First-principles data

Calculations on Hf2Nb2WC5 (R3m) with DFT-r2SCAN yield a unit cell volume (hexagonal axes, Z = 6) of 689.4 Å³.
Calculations on Cs2KInI4 (P2/m) with mBEEF yield a unit-cell volume of 422.7 Å³ and a number of atoms in the cell of 8.
Calculations on Ti2NiAu (P4mm) with DFT-PBEsol yield a unit cell volume (Z = 1) of 59.03 Å³ and a volume per atom of 14.76 Å³.
Calculations on rock salt zirconium(IV) carbide with DFT (LDA) yield a conventional cell volume of 99.94 Å³, a number of formula units Z of 4 and a volume per atom of 12.49 Å³.